ScZrN2 in P4/mmm, No. 123
functional: DFT (r2SCAN)
net magnetization: 0.0 μ_B/atom

Hf3SiO8 in C2, No. 5
functional: DFT (r2SCAN)
net magnetization: 0.0 μ_B/atom

Na4FeI6F in F-43m, No. 216
functional: r2SCAN+U+rVV10
net magnetization: 0.0 μ_B/atom

NiMoF6 in R-3, No. 148, ε = +2.4% along [0001], all other strain components zero
functional: hybrid DFT (HSE06)
net magnetization: 0.0 μ_B/atom

MnCuAuZn in F-43m, No. 216
functional: DFT (r2SCAN)
net magnetization: 1.0 μ_B/atom

ErFeGa5 in P4/mmm, No. 123
functional: DFT (r2SCAN)
net magnetization: 0.5 μ_B/atom

ZrCo2Zn in P4/mmm, No. 123
functional: DFT (r2SCAN)
net magnetization: 0.0 μ_B/atom

La5Fe2Al3 in Cmcm, No. 63
functional: DFT (r2SCAN)
net magnetization: 0.0 μ_B/atom

KEuMnH6 in F-43m, No. 216
functional: DFT (r2SCAN)
net magnetization: 0.6 μ_B/atom

NiSc2SbO6 in I212121
functional: r2SCAN+U+rVV10
net magnetization: 0.0 μ_B/atom

Ga2C2ON4 in R-3, No. 148
functional: r2SCAN+rVV10
net magnetization: 0.0 μ_B/atom

CsCuHfTe3 in Cmcm
functional: r2SCAN+rVV10
net magnetization: 0.0 μ_B/atom

YMnAl11 in C2/m
functional: DFT (r2SCAN)
net magnetization: 0.0 μ_B/atom

Sr3AlO4F in I4/mcm
functional: hybrid DFT (HSE06)
net magnetization: 0.0 μ_B/atom

ScFe2GaC in Cmcm, No. 63
functional: DFT (r2SCAN)
net magnetization: 0.0 μ_B/atom

Ca3Fe2Si3O12 garnet
functional: vdW-DF-cx
remark: in its own antiferromagnetic order
net magnetization: 0.0 μ_B/atom